Calculated properties

Compound, Symmetry, Functional, ∂Eg/∂p [meV/GPa], Theoretical dE_g/d ln V [eV], Theoretical rate of change of the minimum vertical gap with the natural logarithm of volume [eV], Hydrostatic bulk modulus [GPa]
Ag3BiS3, R3c, DFT-r2SCAN, -106, 3.23, 2.49, 30.5
GaPO4, C2221, DFT-r2SCAN, 27.9, -0.53, -0.53, 19.2